Simulation summary

* Hf2TaIn (P4/mmm): PET-OMat-S (machine-learned potential) unit-cell volume (4 atoms) 84.27 Å³
* tetragonal CuAl2PN4 (I-42m): r²SCAN+rVV10 volume of the unit cell 158.6 Å³, number of atoms in the cell 16
* orthorhombic Li5NI2 (Immm): hybrid DFT (HSE06) unit-cell volume (Z = 2) 322.7 Å³, volume per atom 20.17 Å³
* rhombohedral Cd3Mg2S4Te (R3m): PET-OMat-S+D3(BJ) (machine-learned potential) cell volume (hexagonal axes) 775.9 Å³, number of formula units Z 3
* trigonal PbAs2O6 (P-31m): SevenNet-l3i5 (machine-learned potential) unit cell volume (Z = 1) 119.3 Å³
* rhombohedral LuSiO (R-3m): r²SCANh unit-cell volume (hexagonal axes, 18 atoms) 293.4 Å³
* HfZrMo3W (R3m): DFT-PBE unit cell volume (hexagonal axes) 329.7 Å³, number of formula units Z 3, volume per atom 18.32 Å³
* monoclinic LiTi(CO3)(PO4) (P21): DFT (r2SCAN) volume of the unit cell (Z = 2) 298.3 Å³
* triclinic Sc10B2Cl15 (P-1): DFT (r2SCAN) cell volume (27 atoms) 575.9 Å³
* orthorhombic Ta2OsIrSi2 (Pmn21): DFT-PBE unit cell volume 179.8 Å³, number of atoms in the cell 12, volume per atom 14.98 Å³
* tetragonal Cs3Au2Cl3IBr (I-4m2): hybrid DFT (HSE06) cell volume V (20 atoms) 780.7 Å³, volume per atom 39.03 Å³
* tetragonal K2RuCuAs2 (P-4m2): DFT (r2SCAN) unit cell volume (6 atoms) 137.2 Å³
* tetragonal KCuH2 (I-42d): AM05 unit cell volume 214.6 Å³, number of formula units Z 4
* Sn2SiGe3 (P3m1): DFT-PBEsol unit cell volume (Z = 2) 312.7 Å³
* cubic SrCaHfSnO6 (F-43m): DFT-PBEsol volume of the conventional unit cell (Z = 4) 535.2 Å³
* hexagonal rubidium chloride (P63/mmc): BLYP volume of the conventional unit cell 158.8 Å³, number of formula units Z 2
* tetragonal CaZn2Si2 (P4/nmm): DFT-PBEsol cell volume V 176.3 Å³, number of atoms in the cell 10
* GeSi3O8 (C2): SevenNet-0 (machine-learned potential) unit-cell volume (24 atoms) 368.8 Å³
* hexagonal Ta2NbN3 (P-62m): MACE-MPA-0 (machine-learned potential) conventional cell volume 67.26 Å³, number of formula units Z 1, volume per atom 11.21 Å³
* rhombohedral Zn3S2Se (R3m): r²SCAN+SOC unit cell volume (hexagonal axes, Z = 3) 370.9 Å³
* rhombohedral TiTa (R-3m): DFT-PBEsol cell volume (hexagonal axes) 104.7 Å³, number of atoms in the cell 6
* Tl3Tm2BiSe6 (C2/m): r²SCAN+rVV10 cell volume V (24 atoms) 679.9 Å³, volume per atom 28.33 Å³
* rhombohedral InBP2 (R3m): PET-OMat-S (machine-learned potential) unit cell volume (hexagonal axes) 219.4 Å³, number of atoms in the cell 12
* orthorhombic Zn5S3SeTe (Imm2): DFT-PBE conventional cell volume (20 atoms) 451.5 Å³
* rhombohedral Mg4Sn3SiN8 (R3m): DFT-PBE cell volume V (hexagonal axes) 651.2 Å³, number of formula units Z 3
* BaNb2Co2As4 (Imma): DFT (r2SCAN) volume of the conventional unit cell (Z = 4) 805.7 Å³
* tetragonal BeZnGeSiAs4 (I-4): DFT (r2SCAN) conventional cell volume (Z = 2) 330.4 Å³, volume per atom 20.65 Å³
* RuMo2Se4 (P-1): r²SCAN+rVV10 cell volume V 296.9 Å³, number of atoms in the cell 14, volume per atom 21.21 Å³
* orthorhombic CoAuInBi (Pmn21): PET-OMat-S (machine-learned potential) (remark: doubtful: it relaxed to a cell whose proportions differ from the given one's by over 8%) unit cell volume 168.9 Å³, number of atoms in the cell 8
* tetragonal copper(II) tantalate (P42/mnm): DFT (r2SCAN) cell volume V 204.3 Å³, number of formula units Z 2
* monoclinic YHfP2 (C2/m): DFT (r2SCAN) unit cell volume (8 atoms) 160.4 Å³
* orthorhombic GaAl2As3 (Imm2): DFT-PBE volume of the unit cell 284.7 Å³, number of formula units Z 2, volume per atom 23.72 Å³